First-principles data

We ran DFT (PBEsol) on orthorhombic platinum manganese [Pmma] and found that its unit-cell volume (4 atoms) is 55.15 Å³.
When monoclinic sodium nickelate [P21/c] is calculated with DFT (PBEsol), the conventional cell volume (Z = 2) is 78.15 Å³.